With DFT-HSE06, we obtain for Mg4NiO4(OH)2 [P-3m1] a calculated least direct gap of 5.13 eV.
With r2SCAN+U, we obtain for triclinic FeAsO₄ [P-1, triclinic] (at a temperature of 300 K) a median free path (heat carriers) of 43 nm, a median speed (heat carriers) of 2.6 km/s and a median lifetime (heat carriers) of 15 ps.
With DFT-r2SCAN, we obtain for alpha-Be₃N₂ an energy of formation of -1.2 eV/atom. In experiments on Be3N2 (Ia-3), the formation enthalpy is -589.9 kJ/mol (298 K).
With DFT-HSE06, we obtain for monoclinic ZnBe₂S₃ [Cc, monoclinic] a calculated band gap of 4.1 eV.
Calculations on cubic Nb₃Au [Pm-3n, cubic] with DFT-r2SCAN yield a density of states within about 0.2 eV of the Fermi level of 1.432 states/eV per atom, a shear modulus (Hill average) of 65.48 GPa, a Young's modulus (Hill average) of 176.5 GPa, an elastic constant C11 of 352.4 GPa, an elastic constant C12 of 113.0 GPa and an elastic constant C44 of 42.68 GPa.
Calculations on tetragonal TaMoN [P4/nmm, tetragonal] with SevenNet-0 (machine-learned potential) yield a lowest optical phonon at the zone centre (negative if imaginary) of 83.90 cm⁻¹.
Calculations on an indium dopant on a tantalum site in non-crystalline Ta₂₈.₅₇O₇₁.₄₃ (at.%) with DFT-HSE06 (remark: this method failed its lab check; a learned potential made the glass) yield a standard deviation over sites of the transition level above valence band (0/-1) of 0.32 eV, a standard deviation over sites of the transition level above valence band (-1/-2) of 0.16 eV, a standard deviation over sites of the transition level above valence band (-2/-3) of 0.09 eV, a standard deviation over sites of the transition level above valence band (-3/-4) of 0.44 eV, a standard deviation over sites of the transition level above valence band (0/-2) of 0.19 eV and a standard deviation over sites of the transition level above valence band (-2/-4) of 0.20 eV.
With DFT-HSE06, we obtain for the (100) surface of Y2ScIn2 [P4/mbm] (3.9 Å film) a density of states within about 0.2 eV of the Fermi level of 0.965 states/eV per atom.
With r2SCAN+rVV10, we obtain for TiO₂ (110) (P4₂/mnm) covered by hexagonal LiNbO₂ (0001) a work of separation of 1.08 J/m², a shortest distance across of 1.91 Å and an interface dipole of -3.37 eV.
Calculations on Nb₆Co₁₆Si₇ G phase with DFT-r2SCAN yield a mean Bader charge (Nb) of 1.18 e, a mean Bader charge (Co) of -0.48 e and a mean Bader charge (Si) of 0.08 e.
With HSE06 with spin–orbit coupling, we obtain for holes in rhombohedral ScGa(BO₃)₂ [R-3, rhombohedral] a highest power factor over relaxation time (300 K) of 32 ×10¹⁰ W/(m K² s), a highest power factor over relaxation time (600 K) of 56 ×10¹⁰ W/(m K² s) and a highest power factor over relaxation time (900 K) of 62 ×10¹⁰ W/(m K² s).
With vdW-DF2, we obtain for orthorhombic TaRh₂ [Cmcm, orthorhombic] a density of states within about 0.2 eV of the Fermi level of 0.670 states/eV per atom.
Calculations on orthorhombic Mn₂IrO₆ [Pnnm, orthorhombic] with r2SCAN+U yield a magnetisation of 0.63 T and a spin polarisation at Fermi level of 92 %.
With r2SCAN+rVV10, we obtain for a (110)-oriented surface of orthorhombic C₃H₆MnN₄O₄ [Pca2₁, orthorhombic] (outermost layer H, subsurface H₃O) a filled surface states above valence top of 0.16 eV and a tensile surface stress averaged over directions of 0.7 N/m.
Calculations on the complex formed by a hydrogen interstitial and a scandium dopant on a zirconium site in monoclinic ZrO₂ [P2₁/c, monoclinic] with DFT-r2SCAN yield a binding energy (positive if they attract) (Sc_Zr(-1) + H_i(+1) → Sc_Zr–H_i(0)) of 0.45 eV and a binding energy (positive if they attract) (Sc_Zr(-1) + H_i(-1) → Sc_Zr–H_i(-2)) of -0.10 eV.
With r2SCAN+rVV10, we obtain for monoclinic C₆H₈FeN₁₀O₂S₂ [C2/c, monoclinic] a reflectance (450 nm) of 14 %, a reflectance (550 nm) of 12 %, a reflectance (633 nm) of 13 % and a reflectance (650 nm) of 12 %.